With GGA-PBEsol, we obtain for Ge₆STe₅ (space group #12) a volume of the conventional unit cell (Z = 2) of 589.1 Å³ and a volume per atom of 24.55 Å³.

With PET-MAD-S 1.6+D3(BJ) (machine-learned potential), we obtain for Ga₃Se₂S (space group #8) a volume of the conventional unit cell (Z = 4) of 561.2 Å³.

Calculations on TeSe₂ (space group #10) with r2SCAN+D4 yield a volume of the conventional unit cell of 90.81 Å³, a number of atoms in the cell of 3 and a volume per atom of 30.27 Å³.

Calculations on ZnHg₂Tl₂Se₄ (space group #15) with r2SCAN+rVV10 yield a volume of the conventional unit cell (36 atoms) of 958.0 Å³.

Calculations on IrLaGe₃ (space group #107) with r²SCAN yield a volume of the conventional unit cell of 200.7 Å³ and a number of atoms in the cell of 10.

Calculations on MoWSe₄ (space group #187) with PBE+D3(BJ) yield a volume of the conventional unit cell (6 atoms) of 118.4 Å³.

With r2SCAN+U, we obtain for MoAlO₄ (space group #65) a volume of the conventional unit cell of 120.0 Å³ and a number of formula units Z of 2.

Calculations on Ni with LDA yield a volume of the conventional unit cell of 39.94 Å³, a number of atoms in the cell of 4 and a volume per atom of 9.984 Å³.

With HSEsol, we obtain for antifluorite Rb2S (space group Fm-3m) a volume of the conventional unit cell (12 atoms) of 450.4 Å³.

Calculations on MoAs (space group I41md) with r²SCAN yield a volume of the conventional unit cell (8 atoms) of 129.7 Å³.

With PET-OMAD-S (machine-learned potential), we obtain for GaCu₂Ca (space group #166) a volume of the conventional unit cell (hexagonal axes) of 221.2 Å³, a number of formula units Z of 3 and a volume per atom of 18.43 Å³.

Calculations on MnP-type FeP (space group #62) with GGA-PBEsol (remark: not the ground state) yield a volume of the conventional unit cell of 87.33 Å³ and a number of formula units Z of 4.

With MACE-MPA-0 (machine-learned potential), we obtain for ZnSO₄ (space group #82) a volume of the conventional unit cell (12 atoms) of 194.1 Å³ and a volume per atom of 16.18 Å³.

Calculations on Mg4Sn3GeAs8 (space group P1) with HSE yield a volume of the conventional unit cell of 431.3 Å³ and a number of formula units Z of 1.

Calculations on IrTiO₄ (space group #65) with MACE-MPA-0 (machine-learned potential) yield a volume of the conventional unit cell (12 atoms) of 133.1 Å³.

Calculations on LaAs₅ (space group #11) with r²SCAN yield a volume of the conventional unit cell (Z = 4) of 599.3 Å³ and a volume per atom of 24.97 Å³.